Compound & Space group & Case & Method & Remark & Result \\
\hline
barium bismuth sulfide Ba₄Bi₂S & I4/mmm & - & r²SCAN+rVV10 shifted to the HSE06 gap & - & refractive index at 589 nm (across c) 3.22; refractive index at 589 nm (along c) 3.48 \\
intermetallic Zr₂NiGa₂ & C2/m & - & r2SCAN & - & net moment 0.10 μB/atom \\
Ag1 Bi2 Cl1 Se3 & P2₁/m & electron carriers & r²SCAN + SOC & The undoped crystal's own electrons and holes change the coefficient by 10 μV/K or more up to 10¹⁸ per cm³ at 600 K and up to 10¹⁹ at 900 K, and the second set's often at heavier doping and lower temperature too. Those values, of which some even have their sign reversed, hang on the gap, and on giving electrons and holes the same relaxation time. r2SCAN usually makes a gap too narrow. HSE06 gives these bands a gap of 0.81 eV & highest power factor over relaxation time (300 K) 8.0 ×10¹⁰ W/(m K² s); highest power factor over relaxation time (600 K) 18 ×10¹⁰ W/(m K² s); highest power factor over relaxation time (900 K) 26 ×10¹⁰ W/(m K² s) \\
molybdenum oxide MoO₂ & Fm3̄m & at T = 600 K & r²SCAN+U & - & cubic forces at classical thermal displacements percent of harmonic 15; four phonon percent of heat carrying phonons scattering 4; tunnelling percent of conductivity 3 \\
indium vanadium selenide InVSe₂ & Cm & - & r²SCAN+rVV10 & - & hole mass within layers 1.3 m_e; hole density of states mass 0.73 m_e; effective density of valence states at 300 K 1.6e+19 per cm³; distance to the next valence band of its spin 0.23 eV; distance to the valence top of the other spin 0.26 eV \\
Ag2 Ge1 S2 Se2 Zn1 & Fmm2 & - & r2SCAN & - & mean electron mass 0.11 m_e \\
strontium calcium lead sulfide SrCa₂PbS₄ & Imma & - & r²SCAN+rVV10 & - & electron mass (along a) 0.36 m_e; electron mass (along b) 0.39 m_e; electron mass (along c) 1.4 m_e \\
K3ErTm2Se6 & C2/m & - & r²SCAN+rVV10 & - & mean electron mass 0.50 m_e \\
intermetallic Sc₆Ru₇Ga₁₆(100) slab & Fm3̄m & - & r²SCAN+rVV10 & - & surface energy 1.80 J/m2 \\
intermetallic MgLa₂ & Cmcm & (001) in-plane biaxial strain of +0.5% & r2SCAN & - & lowest optical phonon at the zone centre (negative if imaginary) 27.24 cm⁻¹ \\
Li1 Na2 P1 Se4 & I4̄ & - & PBEsol+D3(BJ) & - & hole mass (harmonic mean over directions) 0.943 m_e \\
intermetallic Pd₄CuAu & P4/mmm & - & r2SCAN & - & reflectance (450 nm) 57 %; reflectance (550 nm) 64 %; reflectance (633 nm) 67 %; reflectance (650 nm) 68 % \\
AgScS2 & R-3m & - & HSE06 & - & volume 19.6 Å³/atom \\
sodium lithium silver iodide NaLi₂AgI₄ & I4̄2m & - & r2SCAN & - & mean electron mass 0.34 m_e \\
lanthanum iron boride La₂Fe₅B₄ & Fmmm & - & r2SCAN & - & electrons per atom (filled shells, B 2p) 2.6; band centre from the Fermi level (filled shells, B 2p) -3.12 eV \\
Cs1 S1 Te1 Y1 & R3m & - & PET-OMat-S (machine-learned potential) & - & bulk modulus 33 GPa \\
InₓGa₁₋ₓP (x = 0.3125)/AlₓGa₁₋ₓP (x = 0.0625) interface on Al₀.₃₁₂₅Ga₀.₆₈₇₅P(001) & - & - & HSE06 + SOC & - & electron barrier from the first layer into the second 0.035 eV; hole barrier from the first layer into the second 0.183 eV; calculated first layer's gap 1.995 eV; calculated second layer's gap 2.213 eV \\
intermetallic ScInAl(112̄0) slab & P6̄m2 & 13.9 Å thick & r2SCAN & - & surface energy 0.94 J/m2 \\
Cs3AcV2S8 & P-3m1 & - & r²SCAN+rVV10 shifted to the HSE06 gap & - & calculated onset above band gap 0.07 eV; onset of direct absorption at 10 per μm 2.59 eV; direct absorption at 589 nm 0.00 per μm; efficiency of an ideal solar cell 0.5 μm thick by direct absorption 15.0 % \\
CrFe2 & P-3m1 & - & r2SCAN & - & plasma frequency 5.24 eV; rms Fermi velocity 3.81 ×10⁵ m/s; resistivity times mean free path 7.58 ×10⁻¹⁶ Ω m²; lowest plasma frequency 4.78 eV; highest plasma frequency 6.04 eV; resistivity times mean free path along best axis 5.94 ×10⁻¹⁶ Ω m² \\
lanthanum thulium oxide LaTmO₃ & Pnma & substitutional zirconium on the thulium site & r²SCAN with HSE06 band edges & - & emission width at 300 K (hole capture at charge 0) 0.63 eV \\
hexagonal perovskite BaNiO₃ & - & substitutional cadmium on the nickel site, site fraction 1/6 & r²SCAN+rVV10 & - & substitution energy 3.58 eV \\
Mg1 O4 Se1 & Cmcm & - & r²SCAN + SOC & - & valence spin splitting 0.00 meV; valence spin splitting coefficient α 0.00 eV Å; conduction spin splitting 0.00 meV; conduction spin splitting coefficient α 0.00 eV Å \\
C₁₄H₁₆Cu₂I₂N₂S & P1̄ & - & r²SCAN+rVV10 & - & electrons per atom (filled shells, C 2p) 2.6; band centre from the valence band top (filled shells, C 2p) -6.40 eV; electrons per atom (filled shells, S 3p) 3.8; band centre from the valence band top (filled shells, S 3p) -5.01 eV; electrons per atom (filled shells, I 5p) 5.5; band centre from the valence band top (filled shells, I 5p) -2.58 eV \\